DFT results

## orthorhombic MoW2Al6 [C222]
DFT-r2SCAN results
cell volume V (Z = 2): 273.2 Å³

## orthorhombic Ga2S2Se [Imm2]
DFT-PBE results
unit cell volume (10 atoms): 239.8 Å³

## triclinic In2Al3GaAs4Sb2 [P1]
DFT-PBEsol results
remark: doubtful: it relaxed to a cell whose proportions differ from the given one's by over 8%
conventional cell volume: 316.8 Å³
number of atoms in the cell: 12

## trigonal Cd3MgSTe3 [P3m1]
PET-MAD-S 1.6+D3(BJ) (machine-learned potential) results
volume of the unit cell (8 atoms): 252.6 Å³

## AgScS2 [P-4m2]
MACE-MPA-0+D3(BJ) (machine-learned potential) results
unit cell volume (Z = 1): 94.10 Å³

## orthorhombic Zn8SeTe7 [Fmm2]
DFT-r2SCAN results
unit cell volume: 1777 Å³
number of formula units Z: 4

## tetragonal VPt8 [I4/mmm]
r²SCAN+rVV10 results
unit cell volume: 266.5 Å³
number of formula units Z: 2
volume per atom: 14.80 Å³

## monoclinic AlIn2GaPSb3 [Pm]
DFT-PBEsol results
conventional cell volume: 234.7 Å³
number of atoms in the cell: 8
volume per atom: 29.33 Å³

## hexagonal gallium phosphide (GaP) [P6_3/mmc]
DFT (LDA) results
unit cell volume (4 atoms): 92.59 Å³

## hexagonal BaNb6S8 [P-6]
DFT-PBEsol results
unit cell volume: 265.5 Å³
number of atoms in the cell: 15

## tetragonal NbCo2Al [P4/mmm]
MACE-MPA-0 (machine-learned potential) results
conventional cell volume (Z = 1): 52.14 Å³
volume per atom: 13.03 Å³

## rhombohedral BaInI3 [R3c]
r²SCAN+rVV10 results
unit-cell volume (hexagonal axes, 30 atoms): 1482 Å³

## Sr2MnReO6 [Fm-3m]
DFT-PBEsol results
remark: doubtful
unit-cell volume: 472.2 Å³
number of formula units Z: 4

## Cd2Hg2STe3 [R3m]
DFT-r2SCAN results
unit-cell volume (hexagonal axes): 789.4 Å³
number of formula units Z: 3

## trigonal Sc3ZnGa2 [P-3m1]
DFT-r2SCAN results
conventional cell volume: 222.2 Å³
number of formula units Z: 2

## RhSn2 [I4/mcm]
DFT-r2SCAN results
unit-cell volume: 236.4 Å³
number of formula units Z: 4
volume per atom: 19.70 Å³

## rhombohedral In6GaN2As5 [R3m]
DFT-r2SCAN results
unit cell volume (hexagonal axes, 42 atoms): 1009 Å³

## cubic C4H12Br4FeAs [F-43m]
HSE06+D3 results
volume of the unit cell: 1393 Å³
number of atoms in the cell: 88
volume per atom: 15.82 Å³

## C15 NbCr2
PET-OMAD-S (machine-learned potential) results
unit cell volume (24 atoms): 324.6 Å³

## low quartz (silica)
DFT-PBEsol results
volume of the conventional unit cell (9 atoms): 116.1 Å³

## tetragonal Cs2HgO2 [I4/mmm]
r²SCAN+rVV10 results
conventional cell volume: 274.1 Å³
number of atoms in the cell: 10

## NbPd2 [Immm]
SevenNet-l3i5 (machine-learned potential) results
cell volume (6 atoms): 96.33 Å³

## cubic LiZnGe [F-43m]
DFT-HSE06 results
volume of the conventional unit cell: 198.9 Å³
number of formula units Z: 4
volume per atom: 16.58 Å³

## orthorhombic CsCuNpSe2S [Cmcm]
DFT-r2SCAN results
cell volume (24 atoms): 678.2 Å³
volume per atom: 28.26 Å³